| crystal | space group | functional | remark | result |
|---|---|---|---|---|
| ThOs₂P₂ | No. 129 | r2SCAN | - | magnetic moment per formula unit 0.00 μB |
| IrCo₂PdGa₄ | No. 166 | GAM | another spin order may be lower | net magnetic moment 1.84 μB/formula unit |
| Cs₁₁Lu₅W₁₂O₄₉ | No. 160 | r2SCAN | - | total spin moment 0.00 μB/formula unit |
| CuAgB₂F₁₀ | No. 75 | HSEsol | doubtful: the k-mesh, or the interpolation on it, may be too coarse; another spin order may be lower | net moment per formula unit 0.80 μB |